Computed values

## cubic Mn12Fe17 (space group I-43m)
r2SCAN meta-GGA results
cell volume V: 718.0 Å³
number of atoms in the cell: 58
volume per atom: 12.38 Å³

## tetragonal Mg2ZrSn (space group P4/nmm)
r2SCAN+rVV10 results
cell volume V: 175.4 Å³
number of atoms in the cell: 8

## trigonal PdPtAu (space group P3m1)
r2SCAN meta-GGA results
volume of the conventional unit cell: 47.58 Å³
number of atoms in the cell: 3

## monoclinic HfTiGe2Si2 (space group C2)
DFT (PBE) results
unit-cell volume: 194.0 Å³
number of atoms in the cell: 12

## monoclinic CuCdHgGaSe4 (space group C2)
PET-OMat-S (machine-learned potential) results
unit cell volume (16 atoms): 420.0 Å³
volume per atom: 26.25 Å³

## RbLiIBr (space group R3m)
RPBE results
volume of the unit cell (hexagonal axes, 12 atoms): 454.5 Å³

## Mg2InC (space group P3m1)
r2SCAN meta-GGA results
conventional cell volume: 1245 Å³
number of formula units Z: 16
volume per atom: 19.46 Å³

## orthorhombic Ti4SnN2 (space group Cmcm)
DFT (PBEsol) results
unit cell volume: 363.9 Å³
number of atoms in the cell: 28